First-principles data

Ga7N6Sb in R3m was studied in DFT-PBEsol, where its N(E) within ~0.4 eV of EF equals 0.096 states/eV per atom. Within r2SCAN-L, BaAgSO in Pmmm is found to have a N(E) within ~0.4 eV of EF of 0.467 states/eV per atom. Within HSE12, tetragonal calcium aluminum oxide Ca2AlO4 in I4/mmm, #139 is found to have a N(E) within ~0.4 eV of EF of 0.398 states/eV per atom. Cr replacing Mo in rhombohedral Ta-W-Mo compound Ta3W3Mo in R3m, #160 (site fraction 1/4) was studied in hybrid DFT (HSE06), where its N(E) within ~0.4 eV of EF equals 0.536 states/eV per atom. Within DFT (LDA), GeCoSi in Pnma is found to have a N(E) within ~0.4 eV of EF of 0.511 states/eV per atom. Within hybrid DFT (HSE06), Pt replacing Ag in orthorhombic lanthanum rhodium silver germanide La3Rh2Ag2Ge4 in Immm, #71 (site fraction 1/6) is found to have a N(E) within ~0.4 eV of EF of 0.441 states/eV per atom. tetragonal Hf-Rh-Ga compound HfRh2Ga in I4/mmm, #139 was studied in vdW-DF-C09, where its N(E) within ~0.4 eV of EF equals 0.570 states/eV per atom. Within AM05, LiAu in P4/nmm (2 + 2 superlattice) is found to have a N(E) within ~0.4 eV of EF of 0.209 states/eV per atom. monoclinic rhodium bismuth selenide Rh3Bi2Se2 in C2/m, #12 was studied in HISS (remark: doubtful: this method may have relaxed the cell to another structure than the given one), where its N(E) within ~0.4 eV of EF equals 0.232 states/eV per atom. Hf4CB in I41md was studied in hybrid DFT (HSE06), where its N(E) within ~0.4 eV of EF equals 0.477 states/eV per atom. Within DFT-PBEsol, monoclinic niobium vanadium cobalt silicide NbV3Co4Si4 in Pm, #6 is found to have a N(E) within ~0.4 eV of EF of 0.706 states/eV per atom. Within DFT-PBEsol, Pd3LiAg2O6 in P2/m is found to have a N(E) within ~0.4 eV of EF of 0.374 states/eV per atom, an arithmetic mean of the Voigt and Reuss shear moduli of 21.33 GPa, an E_VRH of 60.51 GPa, a Poisson's ratio (Voigt–Reuss–Hill average) of 0.418, a polycrystalline longitudinal sound velocity of 4.630 km s⁻¹ and an isotropic aggregate VS of 1.734 km s⁻¹. A neutral C interstitial in monoclinic Si2C in P2/m, #10 (calculated in a cell of 24 atoms) was studied in M11-L, where its N(E) within ~0.4 eV of EF equals 0.141 states/eV per atom. Within DFT-PBEsol, orthorhombic silver tin antimonide Ag12Sn3Sb in Fmm2, #42 is found to have a N(E) within ~0.4 eV of EF of 0.252 states/eV per atom and a ΔE_mix vs. Pmmn Ag3Sn and Pmmn Ag3Sb of -1.405 meV per atom. Within DFT-PBEsol, Zr3NbAl12 in P4mm is found to have a N(E) within ~0.4 eV of EF of 0.300 states/eV per atom. Within r2SCAN+SOC, hexagonal Mg-Ag-Bi compound MgAg6Bi in P-6m2, #187 is found to have a N(E) within ~0.4 eV of EF of 0.304 states/eV per atom.